First-principles data

With DFT-r2SCAN, we obtain for HfPtZnGa4 [P4/mmm] a B0 of 120 GPa.
Calculations on InGa2P3 [P3m1, #156] with DFT-PBE yield a calculated Eg^dir of 0.765 eV.
With HSE06 multiphonon capture (equal parabolas, linear coupling) plus radiative capture, we obtain for Ca in Al4Ga26In6N36 a log10 of the capture coefficient for holes of -5.49 cm³/s.
With DFT-r2SCAN, we obtain for perovskite VGdO3 an enthalpy of formation of -3.25 eV atom⁻¹.
Calculations on ULi2O4 [C2/m, #12] with r²SCAN, from the elastic constants yield a longitudinal sound velocity vl (polycrystalline average) of 4.42 km s⁻¹, a polycrystalline shear wave velocity vs of 2.53 km s⁻¹ and an elastic Debye temperature of 337 K.
With DFT (LDA), we obtain for YB6 [Pm-3m] (at 7.5 GPa) a calculated band gap of 0.00 eV.
Calculations on hexagonal Y2O2S [P-3m1, #164] (temperature: 300) with Boltzmann equation in PET-MAD, on a structure that the potential relaxed and DFT didn't yield a wave-like tunneling fraction of κL at 300 K from the Boltzmann transport equation with a machine learning potential of 1 %, a proportion of heat-carrying phonon scattering due to 4-phonon interactions at 300 K (Peierls-Boltzmann equation, machine-learning force field) of 4 % and a phonon mean free path at which the normalized cumulative κL reaches 0.5 (BTE with an MLFF, T = 300 K) of 42.2 nm.
Calculations on AlCuNi [Imm2, #44] with DFT-r2SCAN (remark: doubtful: it includes the strain energy of another functional's geometry) yield an enthalpy of formation of -0.36 eV atom⁻¹.
With DFT-HSE06, we obtain for AgBa3NaTe3 [Pm-3m, #221] a calculated minimum direct energy gap of 1.61 eV.
With Boltzmann equation in PET-MAD, on a structure that the potential relaxed and DFT didn't, we obtain for RhAlO3 [P63/mmc, #194] (temperature: 300, grain: 20) a wave-like tunneling fraction of κL at 300 K from the Boltzmann transport equation with a machine learning potential of 0.0 %, a proportion of heat-carrying phonon scattering due to 4-phonon interactions at 300 K (Peierls-Boltzmann equation, machine-learning force field) of 3 %, a phonon mean free path at which the normalized cumulative κL reaches 0.5 (BTE with an MLFF, T = 300 K) of 97.5 nm and an orientationally averaged lattice thermal conductivity κ_lat with grain-boundary scattering (d = 20 nm, T = 300 K, ML potential, BTE) of 15.65 W/(m K).
With r²SCAN+rVV10, we obtain for PtI2 [C2/m] an enthalpy of formation of -0.12 eV atom⁻¹. In experiments on PtI2 (phase not stated), the formation enthalpy is -16.7 kJ/mol (298 K).
Calculations on Cr2Se2IBr [Ama2] with r²SCAN+rVV10 yield a total magnetic moment per atom of 1.00 μB per atom.
With DFT-r2SCAN, we obtain for Zn3Ni [Fm-3m, #225] a spectral bandwidth of optical hyperbolicity of 0.00 eV, a chroma C* of 17, a lightness L* of 68, an a* of 4, a CIE b* of -16 and a lowest principal plasma energy of 8.09 eV.
Calculations on half-Heusler CoMnSb [F-43m, #216] with DFT-r2SCAN yield a ρ of 7.84 g/cc, a decomposition energy (negative if stable) of 48 meV per atom, a crystal binding energy relative to isolated atoms of 3.64 eV atom⁻¹ and a D(EF) of 0.68 per eV per atom.
Calculations on Zn2BeS2Se [P3m1, #156] with DFT-PBEsol yield a wavenumber of the lowest-lying optical phonon at the Brillouin zone centre (negative if imaginary) of 57.79 cm^-1, a ⟨ε∞⟩ of 6.213 and a mean long-wavelength refractive index of 2.493.
With r²SCAN+U, we obtain for CoF3 [Immm] a ρ of 3.82 g/cc. Measurements on CoF3 (R-3c) find a density of 3.89 g/cm³ (293 K).